## Cmcm Pd3Te2(010) on P4/mmm CoPt(100)
r2SCAN+rVV10 results
work of separation: 2.79 J/m²
shortest distance across: 2.69 Å
contact potential: 0.15 eV

## silicon disulfide (100) (Ibam) with a tantalum diboride (0001) (P6/mmm) overlayer
r2SCAN+rVV10 results
shortest distance across: 2.38 Å
interface dipole: -0.43 eV

## lutetium metaphosphate in Cc
r2SCAN meta-GGA results
electrons per atom (filled shells, Lu 5d): 1.1
band centre from the valence band top (filled shells, Lu 5d): -3.48 eV
electrons per atom (filled shells, Lu 4f): 14
band centre from the valence band top (filled shells, Lu 4f): -1.15 eV
electrons per atom (filled shells, P 3p): 1.1
band centre from the valence band top (filled shells, P 3p): -5.77 eV

## Sr3Pd4Sn4 in Immm
r2SCAN meta-GGA results
mean Bader charge (Sr): 1.43 e
mean Bader charge (Pd): -0.89 e
mean Bader charge (Sn): -0.18 e

## Sr2Au4In3Bi in P-4m2
HSE06 hybrid DFT results
calculated band gap: 0.00 eV

## Ti3Cu in Pm-3n
PBEsol+DMFT results
largest lasting moment of a d shell in the paramagnet: 0.266 μB
largest instantaneous moment of a d shell: 1.678 μB
mass enhancement of the quasiparticles: 1.271

## Ti2RhAu in P4/mmm
r2SCAN meta-GGA results
largest spin moment within a sphere: 0.60 μB

## YAu2Al in P63/mmc
r2SCAN meta-GGA results
colour CIELAB (L*): 73
colour CIELAB (a*): -1
colour CIELAB (b*): 2
colour CIELAB (C*): 2